Computed values

HSE06 predicts that Y8SiSe3S3 (R-3m) has a calculated energy band gap of 0.0 eV.